Computed values

Crystal	Space group	Functional	ρph(300 K) along the most conductive axis [micro-ohm cm]	Ratio of the largest to the smallest principal resistivity	ρph(77 K) from Ziman's resistivity formula [micro-ohm cm]	Phonon-limited TCR at 300 K [% per K]	Drude relaxation time at 300 K [fs]	Unscreened plasma energy ħω_p calculated with the PBEsol functional [eV]
LiYSb2	P4/nmm	PBEsol	18.20	6.45	4.49	0.36	10.9	4.20